First-principles data

- Sr3Ta2O8 (R-3m), holes: r²SCAN+SOC 900 K Seebeck coefficient when doped to 1e+18 carriers per cubic centimeter 861 uV/K, 900 K Seebeck coefficient when doped to 1e+19 carriers per cubic centimeter 663 uV/K, 900 K Seebeck coefficient when doped to 1e+20 carriers per cubic centimeter 464 uV/K, 900 K Seebeck coefficient when doped to 1e+21 carriers per cubic centimeter 266 uV/K